| compound | symmetry | method | cell volume [Å³] | number of atoms in the cell |
|---|---|---|---|---|
| Zn2TeSe | P3m1 | PET-MAD-S 1.6 (machine-learned potential) | 102.6 | 4 |